At the r2SCAN level, orthorhombic Y2Mo3O12 in Pbcn shows an avg. Bader vol. (Y) of 12.8 Å3, an avg. Bader vol. (Mo) of 11.5 Å3 and an avg. Bader vol. (O) of 19.7 Å3.